Computed values

strontium magnesium fluoride (SrMgF₄) (space group Cmc2₁)
functional: r²SCAN
powder d_eff: 0.03 pm/V
d_max for E(2ω) ∥ E(ω): 0.06 pm/V
Miller's ratio: 0.022 pm/V

calcium tungstate (CaWO₄) (space group Cmc2₁)
functional: r²SCAN
powder d_eff: 9.31 pm/V
d_max for E(2ω) ∥ E(ω): 12.6 pm/V
Miller's ratio: 0.180 pm/V

cadmium germanium nitride (CdGeN₂) (space group I4̄2d)
functional: r²SCAN
powder d_eff: 1.72 pm/V
d_max for E(2ω) ∥ E(ω): 2.35 pm/V
Miller's ratio: 0.012 pm/V

Ag1 Ga1 S1 Se1 (space group Cc)
functional: r²SCAN
powder d_eff: 23.1 pm/V
d_max for E(2ω) ∥ E(ω): 38.6 pm/V
Miller's ratio: 0.110 pm/V

Cd1 S1 Se1 Zn1 (space group P3m1)
functional: r²SCAN
powder d_eff: 11.1 pm/V
d_max for E(2ω) ∥ E(ω): 20.4 pm/V
Miller's ratio: 0.096 pm/V

Ge1 Se4 Sr3 (space group Pmm2)
functional: r²SCAN
powder d_eff: 91.2 pm/V
d_max for E(2ω) ∥ E(ω): 159 pm/V
Miller's ratio: 0.501 pm/V